## Mg3Zr2TiN6 [C2/m], holes
r2SCAN + SOC results
remark: The undoped crystal's own electrons and holes change the coefficient by 10 μV/K or more up to 10¹⁸ per cm³ at 900 K, and the second set's often at heavier doping and lower temperature too. Those values hang on the gap, and on giving electrons and holes the same relaxation time. r2SCAN usually makes a gap too narrow. HSE06 gives these bands a gap of 1.72 eV
Seebeck coefficient at 300 K (doping 1e+18 per cm³): 537 μV/K
Seebeck coefficient at 300 K (doping 1e+19 per cm³): 346 μV/K
Seebeck coefficient at 300 K (doping 1e+20 per cm³): 189 μV/K
Seebeck coefficient at 300 K (doping 1e+21 per cm³): 78 μV/K

## Nb6C5 (11-1) on top of Te (10-10)
r2SCAN+rVV10 results
remark: this method failed a lab check: work of separation
work of separation: 2.39 J/m²

## RhCu2In [P4/mmm], -1.2% uniaxial strain along [001]
hybrid DFT (HSE06) results
lowest optical phonon at the zone centre (negative if imaginary): 125.4 cm⁻¹

## Pd12SrB6 [R-3m, no. 166]
DFT (r2SCAN) results
plasma frequency: 3.42 eV
rms Fermi velocity: 4.25 ×10⁵ m/s
resistivity times mean free path: 18.4 ×10⁻¹⁶ Ω m²
lowest plasma frequency: 3.41 eV
highest plasma frequency: 3.43 eV
resistivity times mean free path along best axis: 17.6 ×10⁻¹⁶ Ω m²

## hexagonal GST147
r2SCAN+rVV10 results
calculated least direct gap: 0.34 eV
calculated band gap with spin-orbit coupling: 0.00 eV
experiment: GeSb4Te7 (amorphous): optical gap = 0.5 eV (film, optical transmission)

## MoReS4 [Cm], sheet, 2 layers
vdW-DF2 results
remark: doubtful
surface ionization energy: 5.02 eV

## non-crystalline Al21.1Si19.5O36.8N22.6
hybrid DFT (HSE06) results
remark: a learned potential made the glass
calculated gap with tail states: 4.247 eV

## Pt3Ge2 [Pnma, no. 62]
DFT (r2SCAN) results
bulk modulus: 186 GPa